Computed values

compound & symmetry & case & theory & result \\
\hline
MgAu2Ga & P63/mmc & (10-10) surface & DFT (r2SCAN) & vacuum work function 4.14 eV \\
hexagonal Lu-Ag-Sn compound LuAgSn & P6̄2m, No. 189 & - & DFT (r2SCAN) & absorption cross section per unit volume of a small sphere in water from 400 to 700 nm 11 μm²/μm³; absorption cross section per unit volume of a small sphere in water from 700 to 1350 nm 3.7 μm²/μm³ \\
C11H14O8 & P21 & - & r2SCAN+rVV10 & average partial charge on carbon by Bader partitioning 0.75 e; average partial charge on hydrogen by Bader partitioning 0.07 e; average partial charge on oxygen by Bader partitioning -1.16 e \\
orthorhombic copper palladium selenide Cu₂PdSe₄ & Imma, No. 74 & - & DFT (r2SCAN) & 3d orbital population per Cu atom (occupied states) 9.6; occupied Cu 3d band centre relative to E_F -2.92 eV; 4d orbital population per Pd atom (occupied states) 8.7; occupied Pd 4d band centre relative to E_F -4.01 eV; 4p orbital population per Se atom (occupied states) 4.5; occupied Se 4p band centre relative to E_F -3.40 eV \\